We ran r²SCAN with HSE06 band edges on antisite N on the B sublattice in Mg₈B₅N₁₀I (Imma, orthorhombic) (Wyck. 8h, x/a = 0, y/b = 0.04, z/c = 0.65) (remark: further charges may be stable) and found that its number of unpaired electrons (q = +2) is 0.00, its number of unpaired electrons (q = +1) is 1 and its number of unpaired electrons (q = 0) is 0.00.

When V on In's site in InSbS3 (Pnma) is calculated with r²SCAN+rVV10 with HSE06 band edges, the number of unpaired electrons (q = +2) is 0.00, the number of unpaired electrons (q = +1) is 1, the number of unpaired electrons (q = 0) is 2 and the number of unpaired electrons (q = -1) is 3.

When Al at the Mg position in MgTa₂O₆ (Pbcn, orthorhombic) is calculated with r²SCAN with HSE06 band edges (remark: further charges may be stable), the number of unpaired electrons (q = +1) is 0.00 and the number of unpaired electrons (q = 0) is 1.

When Zn on In's site in MgInAlTe4 (I-4) is calculated with r²SCAN+rVV10 with HSE06 band edges (remark: further charges may be stable), the number of unpaired electrons (q = 0) is 1 and the number of unpaired electrons (q = -1) is 0.00.

When Mn at the Cu position in CuHg₂GaS₄ (I4̄, tetragonal) is calculated with r²SCAN with HSE06 band edges (remark: further charges may be stable), the number of unpaired electrons (q = +1) is 5.

We ran r²SCAN+rVV10 with HSE06 band edges on interstitial H in Be2Te7Cl6 (Pnnm) and found that its number of unpaired electrons (q = +1) is 0.00, its number of unpaired electrons (q = 0) is 1 and its number of unpaired electrons (q = -1) is 0.00.

When a Cu interstitial in cerussite (PbCO₃) is calculated with r²SCAN with HSE06 band edges, the number of unpaired electrons (q = +3) is 0.00, the number of unpaired electrons (q = +2) is 1, the number of unpaired electrons (q = +1) is 0.00 and the number of unpaired electrons (q = -1) is 0.00.

When Li on Mg's site in CaMgSe2 (R-3m) is calculated with r²SCAN with HSE06 band edges (remark: further charges may be stable), the number of unpaired electrons (q = 0) is 1 and the number of unpaired electrons (q = -1) is 0.00.

We ran r²SCAN with HSE06 band edges on a Si-site vacancy in ZnGa₂SiAs₄ (I4̄2m, tetragonal) and found that its number of unpaired electrons (q = +2) is 0.00, its number of unpaired electrons (q = 0) is 0.00, its number of unpaired electrons (q = -2) is 2, its number of unpaired electrons (q = -3) is 1 and its number of unpaired electrons (q = -4) is 0.00.

When a Nb-site vacancy in BaAlNbO₅ (C2/c, monoclinic) is calculated with r²SCAN with HSE06 band edges (remark: further charges may be stable), the number of unpaired electrons (q = +3) is 0.00, the number of unpaired electrons (q = -1) is 0.00, the number of unpaired electrons (q = -2) is 1, the number of unpaired electrons (q = -3) is 0.00 and the number of unpaired electrons (q = -5) is 0.00.

When a Sb-site vacancy in InSbSe (Cm, monoclinic) (Wyckoff position 2a (0.68, 0, 0.56)) is calculated with r²SCAN+rVV10 with HSE06 band edges, the number of unpaired electrons (q = +1) is 0.00, the number of unpaired electrons (q = 0) is 1 and the number of unpaired electrons (q = -1) is 0.00.

When C on As's site in K2LiInAs2 (Cmce) (site 8e at 0.25 0.4 0.25) is calculated with r²SCAN+rVV10 with HSE06 band edges, the number of unpaired electrons (q = +1) is 2, the number of unpaired electrons (q = 0) is 1 and the number of unpaired electrons (q = -1) is 0.00.

When As at the S position in HfS₃ (Cmcm, orthorhombic) (Wyckoff site 8g, x = 0.2, y = 0.91, z = 0.25) is calculated with r²SCAN+rVV10 with HSE06 band edges, the number of unpaired electrons (q = +3) is 0.00, the number of unpaired electrons (q = +2) is 1, the number of unpaired electrons (q = +1) is 0.00, the number of unpaired electrons (q = 0) is 1 and the number of unpaired electrons (q = -1) is 0.00.

We ran r²SCAN with HSE06 band edges on N at the S position in olivine-type Mg₂SiS₄ (Pnma, orthorhombic) (crystallographic site 4c, frac. coords. [0.07, 0.25, 0.74]) (remark: further charges may be stable) and found that its number of unpaired electrons (q = +1) is 0.00, its number of unpaired electrons (q = 0) is 1 and its number of unpaired electrons (q = -1) is 0.00.

When Mn on Al's site in Al2Se3 (Cc) (site 4a at 0.03 0.25 0.5) is calculated with r²SCAN+rVV10 with HSE06 band edges, the number of unpaired electrons (q = 0) is 4 and the number of unpaired electrons (q = -1) is 5.

We ran r²SCAN with HSE06 band edges on Fe at the Ga position in Ga₂GeSe (I4̄2d, tetragonal) (remark: further charges may be stable) and found that its number of unpaired electrons (q = 0) is 5 and its number of unpaired electrons (q = -1) is 4.